First-principles data

According to r²SCAN with HSE06 band edges, a Li(Mg) center in rhombohedral Mg3V2O8 (R-3m) (remark: further charges may be stable) has a spectral width of the emission at T = 300 K (e⁻ capture, initial q = 0) of 0.66 eV.
At the PBEsol+DMFT level, monoclinic MoFe3B4 (Cc) shows a largest long-lived d-shell local moment in the paramagnetic state of 1.081 μB, a largest unscreened (instantaneous) d-shell local moment of 1.992 μB and a quasiparticle mass enhancement 1/Z of 2.237.
According to GGA-PBEsol, orthorhombic CsYHgSe3 (Cmcm) has a lowest optical phonon frequency at Γ (imaginary shown as negative) of 32.71 cm-1, a lattice thermal conductivity (κ_xx + κ_yy + κ_zz)/3 at 300 K of 0.802 W/m-K and a Tr(κ_L)/3 at 300 K with zero isotopic mass variance of 0.805 W/m-K.
At the r²SCAN level, monoclinic Ti4Nb2C3As3 (C2/c) shows an average Bader volume of Ti of 9.0 Å^3, an average Bader volume of Nb of 12.5 Å^3, an average Bader volume of C of 13.3 Å^3 and an average Bader volume of As of 20.8 Å^3.
At the r²SCAN level, hexagonal BaSr2Zn6 (P6/mmm) shows a heat of formation of -0.23 eV/atom.
At the SevenNet-0+D3(BJ) (machine-learned potential) level, Cs2O8IBr (I-4m2) (remark: doubtful: the cell and its end members may not have kept one structure) shows an alloy formation enthalpy from the I41/amd parent compounds CsO4Br and CsO4I of 5.771 meV per atom.
According to r²SCAN, Ca4TbO(BO3)3 (Cm) has a nearest-neighbour bond length d(B–O) of 1.37 angstrom, a nearest-neighbour bond length d(Tb–O) of 2.23 angstrom and a nearest-neighbour bond length d(Ca–O) of 2.31 angstrom.
At the r²SCAN level, tetragonal La2Pd4Ge3Bi (P-4m2) shows a calculated band gap with SOC of 0.00 eV.
According to r²SCAN+rVV10 shifted to the HSE06 gap, SrPb2Se3 (Immm) has a calculated absorption onset energy minus bandgap of 0.18 eV, an optical absorption edge at 10 μm⁻¹ (direct transitions only) of 2.19 eV and an ideal solar cell efficiency for a 0.5 μm thick absorber with direct absorption only of 21.3 %.
At the r²SCAN level, filled skutterudite YOs4P12 shows an avg. Bader charge (Y) of 1.92 e, an avg. Bader charge (Os) of 0.01 e and an avg. Bader charge (P) of -0.16 e.
According to r²SCAN with HSE06 band edges, a Ta(i) center in rhombohedral AlF3 has a (4+/3+) charge transition level above the VBM of 3.19 eV, a (4+/3+) charge transition level below the CBM of 7.33 eV, a (3+/2+) charge transition level above the VBM of 4.79 eV and a (3+/2+) charge transition level below the CBM of 5.72 eV.
At the r²SCAN level, tetragonal Cu2AlBSe4 (I-4) (+1.5% [001] uniaxial strain) shows a lowest optical phonon frequency at Γ (imaginary shown as negative) of 70.88 cm-1.